First-principles data

Y₅Zr₃Ni₁₆As₁₂ (No. 189) | GGA-PBEsol | phonon energy below which half of the resistivity at 77 K lies 15 meV
Co₂AgAl₂ (No. 139) | GGA-PBEsol | volume 13.0 Å³/atom
Ti₃Fe (No. 225) | r²SCAN | net magnetic moment 0.62 μB/atom
Sc₂Rh₅GaB₂(210) surface (No. 127), Sc-terminated, with Sc and Rh₃Ga beneath | r²SCAN | work function 4.07 eV